Compound & Space group & System & Theory & Remark & Result \\
\hline
Rb3Ag3P2 & R-3m & - & r2SCAN+rVV10 & - & formation energy per atom -0.38 eV/atom \\
Sb2TeCl & R-3m & - & r2SCAN+rVV10 & - & electric field gradient V$_{zz}$ at Te -5.27 ×10²¹ V/m²; EFG asymmetry (Te) 0.00; electric field gradient V$_{zz}$ at Cl 0.41 ×10²¹ V/m²; EFG asymmetry (Cl) 0.00; unsigned quadrupole coupling constant (QCC) of Cl 0.819 MHz; highest nuclear quadrupole resonance frequency of chlorine 0.410 MHz \\
monoclinic La3 O1 Sn1 & C2/m, #12 & - & r2SCAN+rVV10 & - & formation energy per atom -1.63 eV/atom \\
triclinic O1 Se3 Te1 & P1, #1 & F$_{\mathrm{O}}$, Wyck. 1a, frac. coords. 0.77 0.61 0.89 & HSE06 & further charges may be stable & ε(−/+) − E$_v$ 1.12 eV; E$_c$ − ε(−/+) 0.72 eV \\
BaZnF4 & I4/mcm & - & r2SCAN & - & d$_{NN}$(Zn–F) 1.94 Å; d$_{NN}$(Ba–F) 2.65 Å \\
HfNbNiP & P21/m & - & r2SCAN & metallic, and in good metals electrons carry most of the heat & bulk modulus divided by modulus of rigidity 1.84; longitudinal speed of sound 5.89 km s⁻¹; transverse acoustic velocity 3.31 km s⁻¹; average sound velocity 3.68 km s⁻¹; θ$_{Debye}$ 442 K; amorphous limit of the lattice thermal conductivity 1.1 W m-1 K-1 \\
orthorhombic aluminum orthoarsenate & C222$_1$, #20 & - & r2SCAN & - & DOS effective mass m$_d$* of the conduction band 0.53 mₑ; 300 K effective density of conduction-band states N$_C$ 9.8e+18 cm^-3; energy separation between the two lowest conduction bands 2.07 eV; effective mass of holes 3.8 mₑ; m*$_{DOS}$,h 3.2 mₑ; effective density of states at the valence band edge at 300 K 1.5e+20 cm^-3 \\
CrFe2AlC & P4/mmm & - & r2SCAN & - & ⟨V$_{Bader}$⟩(Cr) 11.9 Å3; ⟨V$_{Bader}$⟩(Fe) 12.2 Å3; ⟨V$_{Bader}$⟩(Al) 10.5 Å3; ⟨V$_{Bader}$⟩(C) 9.1 Å3 \\